First-principles data

Crystal & Symmetry & Case & Method & Remark & Result \\
\hline
CrIrSi₂ & P2₁/c & - & r2SCAN meta-GGA & - & maximum local magnetic moment 2.08 μB; magnetization 0.00 T; absolute value of the spin polarization at E_F 0.00 %; energy gain of the FM state over the most stable alternative spin configuration -31 meV per magnetic atom \\
FeZn2 & I4/mmm & (110) surface, 3.6 Å film & DFT-LDA & doubtful: it includes the strain energy of another functional's geometry & surface formation energy 2.19 J m⁻² \\
yuanjiangite (AuSn) & - & -1.2% (0001) biaxial strain & HSE06 hybrid DFT & - & lowest zone-center optical phonon frequency (negative if imaginary) 56.95 cm^-1 \\
film of YN(100) [Fm-3m] on SnSe(010) [Cmcm] & - & - & r2SCAN+rVV10 with HSE06 band edges & - & VBO (YN − SnSe) -0.14 eV; CBO (YN − SnSe) 0.44 eV \\
MgPt3 & Pm-3m & - & r2SCAN meta-GGA & - & plasma frequency 6.7 eV; Fermi-surface rms of the electron group velocity 0.52 ×10⁶ m/s; ω_log 13 meV; Allen–Dynes root-mean-square phonon frequency ω_2 14 meV; product λ⟨ω²⟩ of electron-phonon coupling strength and mean-square phonon energy 100 meV²; phonon energy at 50% of the integrated e-ph coupling strength λ 13 meV \\
MgPtPd₄ & Cmmm & (010) slab, 17.4 Å thick layer & EAM (force field) & - & surface formation energy 1.76 J m⁻² \\
alpha-quartz SiO2 & P3221 & Ga on Si's site next to Ga on Si's site & r2SCAN meta-GGA & - & E(-1/0) - E_VBM 0.57 eV; E(-2/-1) - E_VBM 2.50 eV \\
ordered Mg₀.₇₅Hg₀.₂₅O & Cmmm & hole carriers & HSE06 + spin-orbit coupling & - & peak thermoelectric power factor per relaxation time at 300 K 16 ×10¹⁰ W/(m K² s); peak thermoelectric power factor per relaxation time at 600 K 33 ×10¹⁰ W/(m K² s); peak thermoelectric power factor per relaxation time at 900 K 58 ×10¹⁰ W/(m K² s) \\
Pt₅CuAg₂ & I4/mmm & - & r2SCAN meta-GGA & - & formation energy per atom -0.06 eV per atom \\
Sr₂CuNpO₆ & C2/m & - & r2SCAN+U & - & volume 13.8 Å³ per atom \\
BiW₂O₂Cl₈ & P-1 & - & r2SCAN+U+rVV10 & - & number of electrons in occupied 6s states per Bi atom 2.0; normalized first moment of the occupied Bi 6s projected density of states about the VBM -10.36 eV; number of electrons in occupied 6p states per Bi atom 1.5; normalized first moment of the occupied Bi 6p projected density of states about the VBM -4.36 eV; number of electrons in occupied 5d states per W atom 3.6; normalized first moment of the occupied W 5d projected density of states about the VBM -4.56 eV \\
Ba₄Ga₃Si & Pmm2 & - & r2SCAN meta-GGA & - & Drude plasma frequency 1.03 eV; square root of the mean-square Fermi velocity 1.93 ×10⁵ m/s; product of electrical resistivity ρ and carrier mean free path λ 101 ×10⁻¹⁶ Ω m²; min. plasma freq. 0.73 eV; largest principal value of ω_p 1.33 eV; ρλ product along the best axis 69.8 ×10⁻¹⁶ Ω m² \\
RbLaMgS₃ & Cmcm & - & r2SCAN+rVV10 & - & distance to the convex hull 80 meV per atom; cohesive energy 4.63 eV per atom; density 3.30 g/cm^3 \\
CHN₅O₂ & P2₁ & - & r2SCAN+rVV10 & - & distance to the convex hull 677 meV per atom; cohesive energy 4.30 eV per atom; density 2.00 g/cm^3 \\
Nb₃Ru₅B₂ & P4/mbm & - & r2SCAN meta-GGA & - & electrical resistivity at 300 K 100.0 μΩ·cm \\
LaC6N9 & Cmcm & - & r2SCAN shifted to the HSE06 gap & - & n_∞ 1.79; optical permittivity ε_opt 3.20; n at 589 nm 1.83; birefringence Δn at long wavelengths 0.579; birefringence value (Δn) at λ = 589 nm 0.630; Abbe coefficient 29 \\